NiOsSb4 (P21/c)
functional: r²SCAN
net magnetic moment: 0.00 μB per formula unit

CaGaGe<sub>5</sub>Mn<sub>6</sub> (P-6m2, hexagonal)
functional: r²SCAN
total magnetic moment: 0.00 μB per formula unit